DFT-r2SCAN gives Mg2CoPd5B2 (P4/mbm) a mass density of 8.24 g/cm^3, a cohesive energy per atom of 4.45 eV/atom and a density of states at the Fermi level of 0.365 per eV per atom.